We ran r2SCAN on AgPd$_2$Pt$_9$ (space group P4/mmm) and found that its logarithmic volume derivative of the magnetic moment is 9.82 and its bulk modulus (K) is 240 GPa.
When Ni4PdAu (space group F-43m) is calculated with r2SCAN, the logarithmic volume derivative of the magnetic moment is 1.23 and the bulk modulus (K) is 193 GPa.
When Y6NiSb2 (space group P-62m) is calculated with r²SCAN+rVV10, the logarithmic volume derivative of the magnetic moment is 0.23 and the bulk modulus (K) is 66.0 GPa.
We ran r2SCAN on CaFeRuSi$_2$ (space group I$\bar{4}$m2) and found that its logarithmic volume derivative of the magnetic moment is 0.73 and its bulk modulus (K) is 121 GPa.
We ran r2SCAN on B$_2$Fe$_5$Ge (space group I4/mcm) and found that its logarithmic volume derivative of the magnetic moment is 0.70 and its bulk modulus (K) is 194 GPa.
When AlFeSc (space group Amm2) is calculated with r2SCAN, the logarithmic volume derivative of the magnetic moment is 1.12 and the bulk modulus (K) is 102 GPa.
When AgBa$_6$Ni (space group P$\bar{3}$1c) is calculated with r2SCAN, the logarithmic volume derivative of the magnetic moment is 0.44 and the bulk modulus (K) is 11.7 GPa.
We ran r2SCAN on AlGe$_3$Ti$_5$ (space group P6$_3$/mcm) and found that its logarithmic volume derivative of the magnetic moment is 3.39 and its bulk modulus (K) is 135 GPa.